Computed values

Within r²SCAN shifted to the HSE06 gap, Dy(SO4)F in Pnma, No. 62 (remark: 4f levels left out) is found to have an E_onset (direct absorption, α = 1/μm) of 8.23 eV, a calculated blueshift of the absorption onset from the bandgap of 0.06 eV, an E_onset (direct absorption, α = 10/μm) of 8.58 eV, a direct contribution to the absorption coefficient at 589 nm of 0.00 per μm and a photovoltaic efficiency limit of a 0.5 μm film from direct optical transitions of 0.0 %.